compound & space group & case & method & electron-phonon coupling constant \\
\hline
Sc4GaS3 & P63/mmc & spin-orbit: if heavy & linear response in r2SCAN & 0.75 \\
YRu2Si2 & I4/mmm, no. 139 & - & linear response in r2SCAN & 0.29 \\
Ge2SiAs3 & P-3m1, no. 164 & - & linear response in PBEsol & 0.79 \\